DFT (r2SCAN) run on Fe3Si [Pm-3n] finished: total spin moment = 7.6 μB per formula unit